Calculated properties

Ag<sub>2</sub>Zn<sub>4</sub>AlSi (P-6m2) / DFT-PBEsol / unit cell volume 129.8 Å³ / number of formula units Z 1 / volume per atom 16.22 Å³
Mg<sub>3</sub>Zr<sub>9</sub>O<sub>2</sub> (P321) / DFT-r2SCAN / volume of the conventional unit cell 285.6 Å³ / number of atoms in the cell 14
CrB-type ZrPt / DFT-r2SCAN / unit-cell volume (8 atoms) 153.1 Å³
BaAu2SiSe4 (I222) / DFT-HSE06 / volume of the unit cell (Z = 2) 450.9 Å³ / volume per atom 28.18 Å³
Ir<sub>2</sub>ZnAl (P4/mmm) / DFT-r2SCAN / conventional cell volume (4 atoms) 53.76 Å³
MnPtNi<sub>2</sub> (I-4m2) / DFT-PBEsol (remark: not the ground state) / unit-cell volume (Z = 2) 95.73 Å³
In<sub>4</sub>P<sub>3</sub>Sb (Pmm2) / DFT-HSE06 / unit cell volume 222.2 Å³ / number of formula units Z 1 / volume per atom 27.78 Å³
PdPtNi<sub>2</sub>SiGe (P2<sub>1</sub>/m) / DFT-PBEsol / unit-cell volume (Z = 2) 155.3 Å³
Mg<sub>2</sub>HgS<sub>3</sub> (Fdd2) / DFT-HSE06 / unit cell volume 2273 Å³ / number of formula units Z 16
indium (Fm-3m) / DFT (LDA) / volume of the unit cell 97.40 Å³ / number of atoms in the cell 4
AgCu<sub>2</sub>Sn (Pmn2<sub>1</sub>) / DFT-PBEsol / unit cell volume 122.7 Å³ / number of atoms in the cell 8 / volume per atom 15.33 Å³
MnB<sub>4</sub>O<sub>5</sub>N<sub>2</sub> (Imm2) / DFT-r2SCAN / unit-cell volume 184.8 Å³ / number of formula units Z 2 / volume per atom 7.700 Å³